Calculated properties

## cubic BeIr (Pm-3m)
DFT-r2SCAN results
net magnetic moment: 0.00 μB/formula unit

## trigonal Co2RhRu (P3m1)
DFT-PBEsol results
remark: another spin order may be lower
net magnetic moment: 2.95 μB/formula unit

## tetragonal Co3ScTi2 (P4/mmm)
DFT-PBEsol results
remark: the magnetic order is undecided
net magnetic moment: 1.4 μB/formula unit

## orthorhombic Ba2Lu2Se5 (Cmc21)
DFT-r2SCAN results
net magnetic moment: 0.00 μB/formula unit

## monoclinic CuGeO3 (P21/c)
HISS results
remark: other calculations of this phase find no net moment
net magnetic moment: 1.0 μB/formula unit

## Rb3AsO4 (Pnma)
r2SCAN+rVV10 results
net magnetic moment: 0.00 μB/formula unit

## Li2ReBr6 (R-3)
rVV10 results
remark: not the ground state
net magnetic moment: 3.00 μB/formula unit

## orthorhombic Cd3SeTe2 (Imm2)
r2SCAN+rVV10 results
net magnetic moment: 0.00 μB/formula unit

## monoclinic LiO4SiY (Cc)
DFT-r2SCAN results
net magnetic moment: 0.00 μB/formula unit

## CrPdFe2Ni2 (Imm2)
DFT-HSE06 results
remark: not the ground state
net magnetic moment: 12.39 μB/formula unit

## orthorhombic In2O5Sn (Cmcm)
DFT-HSE06 results
net magnetic moment: 0.00 μB/formula unit

## hexagonal BGd3O9W (P63)
DFT-r2SCAN results
remark: the magnetic order is undecided
net magnetic moment: 7.0 μB/formula unit

## hexagonal NaSnY (P-62m)
DFT-r2SCAN results
net magnetic moment: 0.00 μB/formula unit

## monoclinic Br5Cs2SrTl (P21/m)
DFT-r2SCAN results
net magnetic moment: 0.00 μB/formula unit

## monoclinic Be3Se4Zn (Pm)
r2SCAN+rVV10 results
net magnetic moment: 0.00 μB/formula unit

## Ba3Fe2TeO9 (P63/mmc)
r2SCAN+U results
net magnetic moment: 0.00 μB/formula unit

## rhombohedral Al4Pt2Ti (R-3m)
OFR2 results
remark: other calculations of this phase find no net moment
net magnetic moment: 0.87 μB/formula unit

## monoclinic AmBr6Rb2 (C2/m)
r2SCAN+rVV10 results
net magnetic moment: 5.00 μB/formula unit

## alpha-OSn (P4/nmm)
HSE06+D3 results
net magnetic moment: 0.00 μB/formula unit

## rhombohedral Fe7Ga3 (R-3m)
DFT-r2SCAN results
net magnetic moment: 17.76 μB/formula unit

## C15 Co2Lu
DFT-r2SCAN results
net magnetic moment: 2.18 μB/formula unit

## monoclinic CF3ORb (P21/c)
HSE06+D3 results
net magnetic moment: 0.00 μB/formula unit

## monoclinic O4Tl2Zn3 (C2/c)
r2SCAN+rVV10 results
net magnetic moment: 0.00 μB/formula unit

## triclinic F6K3Mn (P-1)
PBE+U results
remark: another spin order may be lower
net magnetic moment: 4.0 μB/formula unit